cesium tetrachloromercurate in Pnma was studied in derived from HSE06, and from the study of self-trapping (r2SCAN+rVV10, with the carrier's self-interaction removed), where its calculated band gap less the depth of the self-trapped hole's level equals 1.08 eV.